According to r2SCAN+rVV10 with HSE06 band edges, boron incorporated on the tin sublattice (B_{Sn}) in antiperovskite SnSr3O [Pm-3m, No. 221] (in the growth that favours it most) has a formation energy at the VBM for charge state +1 of 3.33 eV, a formation energy at the VBM for charge state 0 of 3.03 eV and a formation energy at the VBM for charge state -1 of 3.12 eV.

According to r²SCAN, Sc5TiRh6 [Cmmm] has a cell volume per atom of 16.3 Å³/atom.

According to r²SCAN, Nb2O5 (niobium pentoxide) [P1, No. 1] has a 44 component of the elastic stiffness tensor in Voigt notation of 44.5 GPa, a 55 component of the elastic stiffness tensor in Voigt notation of 48.4 GPa, a 66 component of the elastic stiffness tensor in Voigt notation of 48.3 GPa, a 14 component of the elastic stiffness tensor in Voigt notation of -1.1 GPa, a 15 component of the elastic stiffness tensor in Voigt notation of 1.5 GPa and a 16 component of the elastic stiffness tensor in Voigt notation of -1.8 GPa.

According to r²SCAN, SnZr6O2F22 [P63mc, No. 186] has an energy above the convex hull of 0.0 meV atom⁻¹, a cohesive energy per atom of 5.88 eV/atom, a crystal density of 5.03 g/cm³ and a ΔH_f (incl. SOC) of -3.863 eV/atom.